| compound | space group | system | method | remark | result |
|---|---|---|---|---|---|
| Sc2Pt9Ga | P4/mmm | - | GGA-PBEsol | - | formation energy -0.87 eV/atom |
| Cu₄Zr₇S₁₆ | R3m | substitutional aluminum on the zirconium site (AlZr), lattice site 3a (0 0 0.81), growth environment most favourable for its incorporation | r2SCAN with HSE06 band edges | further charges may be stable | formation energy with Fermi level in mid gap 1.05 eV |